Simulation summary

We ran r2SCAN on As2Ni4Sb2Zr3 in I-42m and found that its vibrational Helmholtz free energy at 50 K is 33 meV/atom, its vibrational Helmholtz free energy at 100 K is 30 meV/atom, its vibrational Helmholtz free energy at 200 K is 13 meV/atom, its vibrational Helmholtz free energy at 298 K is -14 meV/atom, its vibrational Helmholtz free energy at 600 K is -140 meV/atom and its vibrational Helmholtz free energy at 1000 K is -367 meV/atom.

When N3ScY2 in P-3m1 is calculated with r2SCAN, the vibrational Helmholtz free energy at 50 K is 59 meV/atom, the vibrational Helmholtz free energy at 100 K is 58 meV/atom, the vibrational Helmholtz free energy at 200 K is 49 meV/atom, the vibrational Helmholtz free energy at 298 K is 33 meV/atom, the vibrational Helmholtz free energy at 600 K is -55 meV/atom and the vibrational Helmholtz free energy at 1000 K is -228 meV/atom.

We ran r2SCAN on matlockite-type BaClF in P4/nmm and found that its vibrational Helmholtz free energy at 50 K is 28 meV/atom, its vibrational Helmholtz free energy at 100 K is 24 meV/atom, its vibrational Helmholtz free energy at 200 K is 3 meV/atom, its vibrational Helmholtz free energy at 298 K is -29 meV/atom, its vibrational Helmholtz free energy at 600 K is -169 meV/atom and its vibrational Helmholtz free energy at 1000 K is -416 meV/atom.

When C13H9CoNO5 in C2/c is calculated with r2SCAN+rVV10, the vibrational Helmholtz free energy at 50 K is 191 meV/atom, the vibrational Helmholtz free energy at 100 K is 190 meV/atom, the vibrational Helmholtz free energy at 200 K is 184 meV/atom, the vibrational Helmholtz free energy at 298 K is 175 meV/atom, the vibrational Helmholtz free energy at 600 K is 127 meV/atom and the vibrational Helmholtz free energy at 1000 K is 24 meV/atom.

When monazite-type O4PbSe is calculated with r2SCAN, the vibrational Helmholtz free energy at 50 K is 63 meV/atom, the vibrational Helmholtz free energy at 100 K is 59 meV/atom, the vibrational Helmholtz free energy at 200 K is 43 meV/atom, the vibrational Helmholtz free energy at 298 K is 20 meV/atom, the vibrational Helmholtz free energy at 600 K is -90 meV/atom and the vibrational Helmholtz free energy at 1000 K is -289 meV/atom.

When Ca3LaP3 in P213 is calculated with r2SCAN, the vibrational Helmholtz free energy at 50 K is 33 meV/atom, the vibrational Helmholtz free energy at 100 K is 30 meV/atom, the vibrational Helmholtz free energy at 200 K is 13 meV/atom, the vibrational Helmholtz free energy at 298 K is -15 meV/atom, the vibrational Helmholtz free energy at 600 K is -142 meV/atom and the vibrational Helmholtz free energy at 1000 K is -371 meV/atom.

We ran r2SCAN+rVV10 on GaLa3MnSe7 in P63 and found that its vibrational Helmholtz free energy at 50 K is 24 meV/atom, its vibrational Helmholtz free energy at 100 K is 18 meV/atom, its vibrational Helmholtz free energy at 200 K is -6 meV/atom, its vibrational Helmholtz free energy at 298 K is -41 meV/atom, its vibrational Helmholtz free energy at 600 K is -194 meV/atom and its vibrational Helmholtz free energy at 1000 K is -456 meV/atom.

When NiO3Pt in R-3 is calculated with r2SCAN+U, the vibrational Helmholtz free energy at 50 K is 72 meV/atom, the vibrational Helmholtz free energy at 100 K is 71 meV/atom, the vibrational Helmholtz free energy at 200 K is 63 meV/atom, the vibrational Helmholtz free energy at 298 K is 49 meV/atom, the vibrational Helmholtz free energy at 600 K is -30 meV/atom and the vibrational Helmholtz free energy at 1000 K is -189 meV/atom.

When SrAl2O(BO3)2 in R-3c is calculated with r2SCAN, the vibrational Helmholtz free energy at 50 K is 100 meV/atom, the vibrational Helmholtz free energy at 100 K is 98 meV/atom, the vibrational Helmholtz free energy at 200 K is 90 meV/atom, the vibrational Helmholtz free energy at 298 K is 76 meV/atom, the vibrational Helmholtz free energy at 600 K is 3 meV/atom and the vibrational Helmholtz free energy at 1000 K is -143 meV/atom.

When BaYMn2O5 in P4/nmm is calculated with r2SCAN+U, the vibrational Helmholtz free energy at 50 K is 53 meV/atom, the vibrational Helmholtz free energy at 100 K is 51 meV/atom, the vibrational Helmholtz free energy at 200 K is 39 meV/atom, the vibrational Helmholtz free energy at 298 K is 20 meV/atom, the vibrational Helmholtz free energy at 600 K is -80 meV/atom and the vibrational Helmholtz free energy at 1000 K is -270 meV/atom.

We ran r2SCAN on CuGaS2 in Pmn21 and found that its vibrational Helmholtz free energy at 50 K is 38 meV/atom, its vibrational Helmholtz free energy at 100 K is 35 meV/atom, its vibrational Helmholtz free energy at 200 K is 18 meV/atom, its vibrational Helmholtz free energy at 298 K is -9 meV/atom, its vibrational Helmholtz free energy at 600 K is -133 meV/atom and its vibrational Helmholtz free energy at 1000 K is -355 meV/atom.

We ran r2SCAN+rVV10 on C9H9Br2CuN2 in C2/m and found that its vibrational Helmholtz free energy at 50 K is 197 meV/atom, its vibrational Helmholtz free energy at 100 K is 195 meV/atom, its vibrational Helmholtz free energy at 200 K is 187 meV/atom, its vibrational Helmholtz free energy at 298 K is 175 meV/atom, its vibrational Helmholtz free energy at 600 K is 118 meV/atom and its vibrational Helmholtz free energy at 1000 K is 5 meV/atom.

When Sr3IrO6 in R-3 is calculated with r2SCAN, the vibrational Helmholtz free energy at 50 K is 56 meV/atom, the vibrational Helmholtz free energy at 100 K is 54 meV/atom, the vibrational Helmholtz free energy at 200 K is 43 meV/atom, the vibrational Helmholtz free energy at 298 K is 23 meV/atom, the vibrational Helmholtz free energy at 600 K is -75 meV/atom and the vibrational Helmholtz free energy at 1000 K is -263 meV/atom.

When CoIrLa2O6 in P21/c is calculated with r2SCAN+U, the vibrational Helmholtz free energy at 50 K is 54 meV/atom, the vibrational Helmholtz free energy at 100 K is 52 meV/atom, the vibrational Helmholtz free energy at 200 K is 41 meV/atom, the vibrational Helmholtz free energy at 298 K is 21 meV/atom, the vibrational Helmholtz free energy at 600 K is -79 meV/atom and the vibrational Helmholtz free energy at 1000 K is -268 meV/atom.

We ran r2SCAN on Ba6O18PtTi5 in P3m1 and found that its vibrational Helmholtz free energy at 50 K is 59 meV/atom, its vibrational Helmholtz free energy at 100 K is 57 meV/atom, its vibrational Helmholtz free energy at 200 K is 46 meV/atom, its vibrational Helmholtz free energy at 298 K is 27 meV/atom, its vibrational Helmholtz free energy at 600 K is -69 meV/atom and its vibrational Helmholtz free energy at 1000 K is -252 meV/atom.

We ran r2SCAN+rVV10 on As2Se2S in C2/m and found that its vibrational Helmholtz free energy at 50 K is 27 meV/atom, its vibrational Helmholtz free energy at 100 K is 22 meV/atom, its vibrational Helmholtz free energy at 298 K is -35 meV/atom, its vibrational Helmholtz free energy at 600 K is -182 meV/atom and its vibrational Helmholtz free energy at 1000 K is -437 meV/atom.